Crystal, Space group, Functional, Result
Ge3Sn2Te5, "C2/m, monoclinic", MACE-MPA-0 (machine-learned potential), bulk modulus B 43 GPa
ThHg, P4/mmm, r2SCAN meta-GGA, volume 27.1 Å³/atom